Simulation summary

Formula; Symmetry; Case; Functional; Superconducting temperature by anisotropic Eliashberg theory in r2SCAN, with any correction for spin-orbit coupling [K]
ZrRhSi; P-62m; spin-orbit: if heavy; anisotropic Eliashberg theory in r2SCAN; 3.8
In₂Ti₉N₈; P3̄m1, trigonal; spin-orbit: if heavy; anisotropic Eliashberg theory in r2SCAN; 8.6
Sc3CoC4; Immm; spin-orbit: if heavy; anisotropic Eliashberg theory in r2SCAN; 0.7